Computed values

- YbPtSb (F-43m), (111) surface, ending in Sb over Pt: r²SCAN WF 5.0 eV
- maslovite (PtBiTe), (110) facet, outermost layer Bi, subsurface BiPt₂Te: r2SCAN+rVV10 WF 4.3 eV
- Nd2Rh2Pd4B (P4/mmm), (111) surface: r²SCAN WF 3.6 eV
- Fe₃Tb₄B₆ (C2/m), (100) facet, outermost layer Fe, subsurface 2 B: r²SCAN WF 3.6 eV